First-principles data

La3Cu2Sn4 in C2/m
functional: r2SCAN
bulk elastic modulus: 67 GPa

Bi₂Fe₃Li₅O₁₀ in P1
functional: r²SCAN+U
bulk elastic modulus: 73 GPa

Ge₃Ir₄La₂Mg in P4̄m2
functional: r2SCAN
bulk elastic modulus: 147 GPa

BaNb2O3(PO4)2 in R-3c
functional: r2SCAN
bulk elastic modulus: 47 GPa